Computed values

Q: What does r²SCAN+U give for monoclinic Ta₂NiCa₂O₈ in C2/c?
A: The spontaneous magnetization is 0.15 T.

Task: estimate the r²SCAN+rVV10 result for tetragonal Ni₄Ti in I4/m.
Answer: electronic density of states near the Fermi level (within about 0.4 eV) 1.196 states/eV per atom